DFT results

| Formula | Symmetry | Case | Method | Remark | Static permittivity |
|---|---|---|---|---|---|
| KNaLaNbO5 | P4/nmm | - | HSE06 hybrid DFT | - | 14.2 |
| CsAgBr2 | P4/nmm | - | DFT (PBEsol) | - | 8.9 |
| LiSn2I5 | C2 | +2% uniaxial strain along [100], other dimensions held | DFT (PBEsol) | - | 30.0 |
| RbKAuAs | Amm2 | - | r2SCAN meta-GGA | doubtful | 11.7 |